First-principles data

| compound | symmetry | case | method | remark | result |
|---|---|---|---|---|---|
| silicon pyrophosphate (SiP2O7) | P2_1/c, #14 | - | DFT-r2SCAN | - | low-frequency dielectric constant 8.1 |
| α-Pb3V2O8 | C2 | - | DFT-r2SCAN | - | Pb 6s PDOS per atom integrated over occupied states 1.8; occupied Pb 6s band centre relative to the VBM -5.29 eV; Pb 6p PDOS per atom integrated over occupied states 0.9; occupied Pb 6p band centre relative to the VBM -3.12 eV; V 3d PDOS per atom integrated over occupied states 2.9; occupied V 3d band centre relative to the VBM -3.20 eV |
| anticotunnite lithia | - | - | DFT-r2SCAN | - | ω_max 747 cm⁻¹; highest LO phonon frequency at Γ 747 cm⁻¹; average phonon frequency 422 cm⁻¹; Debye temperature Θ_D based on the mean phonon frequency ⟨ω⟩ 809 K; widest phononic band gap 0 cm⁻¹; energy of zero-point lattice vibrations 78.4 meV per atom |
| Rb2SnO2 | P2_12_12_1, #19 | - | HSEsol | - | low-frequency dielectric constant 9.0 |
| Mg9Si5 | R-3, #148 | - | DFT-r2SCAN | - | calculated band-gap energy 0.33 eV |
| CaZn2GaSi | I-4m2, #119 | - | DFT-r2SCAN | - | Si 3p PDOS per atom integrated over occupied states 3.4; occupied Si 3p band center relative to the Fermi level -3.40 eV |
| CaRh2O4 | Fd-3m | - | r²SCAN + SOC | The undoped crystal's own electrons and holes change the coefficient by 10 μV/K or more up to 10¹⁸ per cm³ at 900 K, and the second set's often at heavier doping and lower temperature too. Those values hang on the gap, and on giving electrons and holes the same relaxation time. r2SCAN usually makes a gap too narrow. HSE06 gives these bands a gap of 3.12 eV | S (undoped, 900 K) -690 μV/K |
| Ca12Ag6Ga | Im-3, #204 | - | DFT-r2SCAN | - | perceptual lightness L* 84; colour parameter a* -1; CIELAB b* 5; chroma C* 5 |
| LaScTcO6 | C2, #5 | - | r²SCAN shifted to the HSE06 gap | - | static refractive index n(0) 2.36; electronic part of the relative permittivity (ε_el) 5.58; index of refraction at 589 nm 2.15; static electronic birefringence 0.093; 589 nm birefringence 0.565; E_onset (direct absorption, α = 1/μm) 1.67 eV |
| Ba2Hg3Sn | Cm, #8 | - | DFT-r2SCAN | - | optical dielectric constant (real part, 633 nm) -1.7; imaginary permittivity ε″ at 633 nm 21 |
| 3C-silicon carbide | F-43m, #216 | point defect Li(Si) | DD-RSH-CAM | - | 300 K emission peak width (FWHM) for capture of a VBM hole by the -1 charge state 0.41 eV |
| Pd5GaP | P4/mmm | - | DFT-r2SCAN | - | ρ × λ (worst axis) 42.9 ×10⁻¹⁶ Ω m² |